DFT results

Q: What does r²SCAN+rVV10 give for Rb2RuBr2Cl4 (space group I4/mmm)?
A: The net magnetic moment is 0.00 μB per atom.

Q: What does r²SCAN+rVV10 give for Ce2H2BrCl3 (space group P3m1, trigonal)?
A: The field gradient Vzz (Br) is 2.52 ×10²¹ V/m², the field gradient's asymmetry (Br) is 0.11, the quadrupole coupling size (Br) is 18.8 MHz and the highest NQR line (Br) is 9.43 MHz.